Formula	Symmetry	Method	Width of hyperbolic range [eV]	Mean interband ε2 from 800 to 2500 nm
hexagonal SrNi3Si2	No. 194	r2SCAN	1.30	14